First-principles data

* NiPt2 (001) (No. 139), thickness t = 5.5 Å: PBEsol+DMFT Sommerfeld coefficient γ 22.416 mJ/(mol K²)